DFT results

## Rb2PaU2Se6 (C2/m)
r²SCAN+rVV10 results
effective density of valence states at 300 K: 8.1e+20 per cm³
distance to the next valence band of its spin: 0.00 eV
distance to the valence top of the other spin: 2.15 eV

## Li4RhO4 (P-1)
r2SCAN results
effective density of valence states at 300 K: 3.1e+20 per cm³
distance to the next valence band of its spin: 0.31 eV
distance to the valence top of the other spin: 0.28 eV